First-principles data

VPt2S6 [C2/m]; rVV10 (remark: another spin order may be lower); total magnetic moment 1.00 μB/formula unit